Calculated properties

* ordered GeTe0.8Se0.2 (I4/mmm): HSE06 calculated least direct gap 0.36 eV, calculated band gap with spin-orbit coupling 0.21 eV, calculated least direct gap with spin-orbit coupling 0.21 eV
* MgPb2SnSeS3 (Pm): r²SCAN volume 24.7 Å³/atom
* YCd2SbO6 (R3), on the lattice of YCd2AsO6: DD-RSH-CAM calculated smallest direct gap 5.369 eV
* Ca3In2Ga (P-3m1): r²SCAN quadrupole coupling size (Ga) 3.11 MHz, highest NQR line (Ga) 1.56 MHz
* BiFe(AsO4)2 (I-4m2): r2SCAN+U electrons per atom (filled shells, Bi 6s) 1.9, band centre from the valence band top (filled shells, Bi 6s) -7.49 eV, electrons per atom (filled shells, Bi 6p) 1.1, band centre from the valence band top (filled shells, Bi 6p) -5.01 eV, electrons per atom (filled shells, Fe 3d) 5.6, band centre from the valence band top (filled shells, Fe 3d) -7.57 eV
* c-BN(110)–Mg2Au interface: r²SCAN interface energy 3.31 J/m²
* Ni3Ga2Ge (C2/m): r²SCAN calculated band gap 0.00 eV
* Y3Rh9Zn3Si2 (P-62m): r²SCAN mean Bader basin volume (Y) 13.5 Å³, mean Bader basin volume (Rh) 18.7 Å³, mean Bader basin volume (Zn) 12.2 Å³, mean Bader basin volume (Si) 10.1 Å³
* sigma-phase Nb2Al: r²SCAN mean Bader basin volume (Nb) 17.9 Å³, mean Bader basin volume (Al) 15.5 Å³
* BaNi3Cu2 (P6/mmm): r²SCAN states at the Fermi level per eV per atom of its element (Ba 5d) 0.12, states at the Fermi level per eV per atom of its element (Ni 3d) 1.14, states at the Fermi level per eV per atom of its element (Cu 3d) 0.22
* C2H7GdO8S (P-1): r2SCAN+rVV10 elastic constant (C24) 1.2 GPa, elastic constant (C25) 7.4 GPa, elastic constant (C26) -1.8 GPa, elastic constant (C34) 0.5 GPa, elastic constant (C35) 1.9 GPa, elastic constant (C36) -1.6 GPa
* Bi2FeO6 (P4_2/mnm): r2SCAN+U formation energy -1.21 eV/atom
* U2O2IBr (P4mm): r2SCAN+rVV10 mean electron effective mass 4.00 m_e
* SrCaZnSb2 (Cmc2_1): r2SCAN+rVV10 and r2SCAN (remark: signs depend on the cell's orientation) piezoelectric strain coefficient (d15) 3.0 pC/N, piezoelectric strain coefficient (d24) 12.3 pC/N, piezoelectric strain coefficient (d31) 4.4 pC/N, piezoelectric strain coefficient (d32) 10.5 pC/N, piezoelectric strain coefficient (d33) -21.9 pC/N
* Sr2SnSi2 (P2/m): PET-OMat-S (machine-learned potential) highest zone-centre vibration of the computed cell 388.6 cm⁻¹
* CoNiSi4 (P4/mmm), at a temperature of 600 K: r²SCAN (remark: metallic, and in good metals electrons carry most of the heat; by r2SCAN, their part is 120 W/(m K) at 300 K; the lattice part leaves out scattering by electrons, so may be too high) lattice thermal conductivity 18 W/(m K), isotopically pure lattice thermal conductivity 18 W/(m K), lattice thermal conductivity in 100 nm grains 14 W/(m K), lattice thermal diffusivity 5.7 mm²/s, isochoric heat capacity 3.13 MJ/(m³ K), heat capacity weighted anharmonic linewidth percent of frequency 0.97
* r-TiAl2: r2SCAN with the coupling to phonons Sommerfeld coefficient γ in r2SCAN, with any correction for spin-orbit coupling 2.59 mJ/(mol K²)
* SrY2S4 (Pnma): G0W0 with spin-orbit coupling calculated band gap 3.33 eV; vs experimental value: band gap 3.1 eV (orthorhombic)
* SrLa3V4O16 (P-4m2): r²SCAN rms displacement along one axis at 0 K (Sr) 0.040 Å, rms displacement along one axis at 0 K (La) 0.035 Å, rms displacement along one axis at 0 K (V) 0.040 Å, rms displacement along one axis at 0 K (O) 0.065 Å
* Pb2Mg2Sn2Te3Se3 (Pc), superlattice, 2/2 stacking: PET-OMat-S (machine-learned potential) shear modulus (Hill average) 18.47 GPa, Young's modulus (Hill average) 47.54 GPa, Poisson's ratio (Hill average) 0.287, longitudinal speed of sound in a polycrystal 3.156 km/s, transverse speed of sound in a polycrystal 1.725 km/s, elastic Debye temperature 185.5 K
* La2CuGa3 (Pmm2): r²SCAN electrons per atom (filled shells, La 5d) 2.0, band centre from the Fermi level (filled shells, La 5d) -1.79 eV, electrons per atom (filled shells, La 4f) 0.1, band centre from the Fermi level (filled shells, La 4f) -1.31 eV, electrons per atom (filled shells, Cu 3d) 9.7, band centre from the Fermi level (filled shells, Cu 3d) -3.05 eV
* Na2GeO3 (Cmc2_1): r2SCAN+rVV10 (remark: doubtful) hole mass (harmonic mean over directions) 3.347 m_e
* SbN (R3m): r²SCAN net magnetic moment 0.00 μB/atom
* Ca2Au3Zn (Cm): r²SCAN nearest neighbours (Au–Zn) 2.57 Å, nearest neighbours (Ca–Au) 3.06 Å
* amorphous Ge31As18Se27Te24: r2SCAN with HSE06's shift (remark: a learned potential made the glass; this method failed a lab check: Tauc gap, between like materials) calculated Tauc gap 0.796 eV
* Cd4BeSe5 (I-4): r2SCAN+rVV10 with HSE06 band edges p type limit above valence band -0.29 eV, n type limit below conduction band -0.50 eV
* Ti4Ta2Al3N3 (C2/c): r²SCAN mean Bader charge (Ti) 1.37 e, mean Bader charge (Ta) 0.71 e, mean Bader charge (Al) -0.45 e, mean Bader charge (N) -1.84 e
* Cd2ZnTe3 (Cc): r2SCAN+rVV10 mean electron effective mass 0.11 m_e
* Na on InGaP2(001): r²SCAN interface energy -0.47 J/m²
* BaSr11Al4O16F4 (P422), at a temperature of 300 K: r²SCAN median free path (heat carriers) 3.3 nm, median speed (heat carriers) 2.6 km/s, median lifetime (heat carriers) 1.6 ps
* La2CdO2S2 (P4_2/nmc): r²SCAN quadrupole coupling size (S) 11.9 MHz, highest NQR line (S) 6.36 MHz
* Rb2NaMnF6 (I4/mmm): r2SCAN+U net magnetic moment 0.40 μB/atom